Formula; Space group; Functional; Remark; Magnetic moment per formula unit [μB]
VCo3Al2; P4/mmm, no. 123; mBEEF; other calculations of this phase find no net moment; 2.41